{"formula": "2H-NbSe₂", "xc": "r2SCAN+rVV10", "interband ε2 (0.5 eV)": 0.08, "interband ε2 (0.75 eV)": 2.0, "interband ε2 (1 eV)": 3.8, "interband ε2 (1.25 eV)": 4.2, "interband ε2 (1.5 eV)": 8.8, "interband ε2 (2 eV)": 5.6}
{"formula": "CeIr₂Si", "sg": "I4₁/amd", "xc": "r²SCAN", "interband ε2 (0.5 eV)": 38, "interband ε2 (0.75 eV)": 38, "interband ε2 (1 eV)": 28, "interband ε2 (1.25 eV)": 26, "interband ε2 (1.5 eV)": 28, "interband ε2 (2 eV)": 26}
{"formula": "TaMoCo", "sg": "Ima2", "xc": "r²SCAN", "interband ε2 (0.5 eV)": 91, "interband ε2 (0.75 eV)": 59, "interband ε2 (1 eV)": 46, "interband ε2 (1.25 eV)": 42, "interband ε2 (1.5 eV)": 41, "interband ε2 (2 eV)": 37}
{"formula": "NiRh2Sn4", "sg": "C2/m", "xc": "r²SCAN", "interband ε2 (3 eV)": 16, "interband ε2 (5 eV)": 8.9}